Calculated properties

r²SCAN+rVV10 predicts that PaPtSe4 in No. 10 has a unit cell volume (6 atoms) of 147.7 Å³.

PBEsol gives MnBaSb2 in No. 129 a conventional cell volume of 230.4 Å³ and a number of formula units Z of 2.

r²SCAN+rVV10 predicts that Pu2YTl3S6 in No. 12 has a unit cell volume of 637.0 Å³, a number of atoms in the cell of 24 and a volume per atom of 26.54 Å³.

r2SCAN gives Rh6RuCo in No. 123 a unit cell volume of 107.5 Å³ and a number of atoms in the cell of 8.

r²SCAN+rVV10 gives WMoTe4 in P-6m2 a unit cell volume of 154.2 Å³ and a number of formula units Z of 1.

PBEsol predicts that YSbSe in I4/mmm has a unit-cell volume (12 atoms) of 295.0 Å³ and a volume per atom of 24.58 Å³.

optB88-vdW predicts that Sc2HfPd in P4/mmm has a cell volume (4 atoms) of 80.72 Å³.

r²SCAN+U gives MoCsCl3 in No. 15 a unit cell volume of 634.0 Å³ and a number of formula units Z of 4.

HSE06 predicts that BaAsO3 in Fm-3m has a cell volume (Z = 8) of 517.4 Å³.

r²SCAN+rVV10 predicts that La2PbO2 in No. 139 has a volume of the unit cell of 239.0 Å³ and a number of atoms in the cell of 10.

r²SCAN+rVV10 gives PbH3BCl5NSi in No. 11 a conventional cell volume (Z = 2) of 503.9 Å³.

HSE06 predicts that HfTiW6 in Cmmm has a unit-cell volume of 259.9 Å³ and a number of formula units Z of 2.

r2SCAN predicts that GaMgBaLiS4 in No. 82 has a cell volume V of 368.5 Å³ and a number of formula units Z of 2.

PET-OMat-S (machine-learned potential) predicts that ScTeSe in No. 8 has a unit-cell volume (Z = 4) of 337.6 Å³ and a volume per atom of 28.13 Å³.

SevenNet-l3i5 (machine-learned potential) predicts that AlGa4P4Sb in No. 8 has a volume of the unit cell of 448.0 Å³ and a number of formula units Z of 2.

r2SCAN gives K2Se5 (dipotassium pentaselenide) in No. 12 a volume of the conventional unit cell of 408.7 Å³, a number of atoms in the cell of 14 and a volume per atom of 29.19 Å³.

PBEsol predicts that Cu3Hf4 in No. 139 has a unit-cell volume (Z = 2) of 238.6 Å³ and a volume per atom of 17.05 Å³.

LDA predicts that Re2S3Se in No. 156 has a volume of the unit cell of 101.8 Å³, a number of formula units Z of 1 and a volume per atom of 16.97 Å³.

SevenNet-0 (machine-learned potential) predicts that Pb2Sr2Sb2O in No. 107 has a volume of the conventional unit cell (14 atoms) of 415.7 Å³ and a volume per atom of 29.69 Å³.

r²SCAN+rVV10 gives RuHgCu2Se4 in No. 4 a volume of the conventional unit cell (80 atoms) of 1575 Å³ and a volume per atom of 19.69 Å³.

HISS gives Z phase (CrTaN) a unit cell volume (6 atoms) of 64.73 Å³ and a volume per atom of 10.79 Å³.

rev-vdW-DF2 gives ZrSnS4 in P-3m1 a cell volume V (Z = 1) of 136.0 Å³.

PBEsol gives Fe2Ti in No. 227 a unit cell volume (24 atoms) of 291.8 Å³.

MACE-MPA-0 (machine-learned potential) gives TiZrAl4O10 in No. 38 a volume of the unit cell of 352.9 Å³, a number of atoms in the cell of 32 and a volume per atom of 11.03 Å³.

r2SCAN gives GaInNi2 in No. 194 a cell volume of 113.8 Å³, a number of atoms in the cell of 8 and a volume per atom of 14.23 Å³.

LDA gives ZnRbP in No. 129 a unit cell volume (6 atoms) of 134.1 Å³.

r²SCAN+rVV10 predicts that NbTi2CN2 in No. 44 has a unit cell volume (Z = 2) of 121.0 Å³.

r2SCAN gives SnGdI8O23F in No. 1 a cell volume of 569.2 Å³ and a number of atoms in the cell of 34.

r2SCAN predicts that GaAg2Sr in No. 62 has a conventional cell volume of 361.8 Å³ and a number of atoms in the cell of 16.

PBEsol gives Zn6AuAg3Rh2 in No. 107 a volume of the unit cell (Z = 2) of 348.1 Å³.

PBE gives wurtzite carborundum a volume of the conventional unit cell (Z = 2) of 42.21 Å³.

PET-OMAD-S (machine-learned potential) predicts that Pd4Te in No. 43 has a cell volume V of 645.8 Å³, a number of atoms in the cell of 40 and a volume per atom of 16.15 Å³.